KIn<sub>3</sub>C<sub>2</sub> (space group Immm) was studied in a learned potential, on a structure that the potential relaxed and DFT didn't, where its MLIP-relaxed volume (no DFT relaxation) equals 22.76 A^3/atom, its formation energy from a machine-learning potential on its own relaxed structure without DFT relaxation equals -0.081 eV per atom and its ML-potential decomposition energy (negative if stable, structure relaxed by the potential and not by DFT) equals 32 meV atom⁻¹. La3InO6 (space group C2/m) was studied in a learned potential, on a structure that the potential relaxed and DFT didn't, where its MLIP-relaxed volume (no DFT relaxation) equals 15.37 A^3/atom, its formation energy from a machine-learning potential on its own relaxed structure without DFT relaxation equals -3.208 eV per atom and its ML-potential decomposition energy (negative if stable, structure relaxed by the potential and not by DFT) equals 108 meV atom⁻¹. Within a learned potential, on a structure that the potential relaxed and DFT didn't, Tl<sub>4</sub>TiS<sub>4</sub> (space group P2<sub>1</sub>/c) is found to have a MLIP-relaxed volume (no DFT relaxation) of 27.11 A^3/atom, a formation energy from a machine-learning potential on its own relaxed structure without DFT relaxation of -0.676 eV per atom and a ML-potential decomposition energy (negative if stable, structure relaxed by the potential and not by DFT) of 40 meV atom⁻¹. Within a learned potential, on a structure that the potential relaxed and DFT didn't, Sc<sub>9</sub>Os<sub>3</sub>C<sub>11</sub> (space group Cm) is found to have a MLIP-relaxed volume (no DFT relaxation) of 11.86 A^3/atom, a formation energy from a machine-learning potential on its own relaxed structure without DFT relaxation of -0.489 eV per atom and a ML-potential decomposition energy (negative if stable, structure relaxed by the potential and not by DFT) of 45 meV atom⁻¹.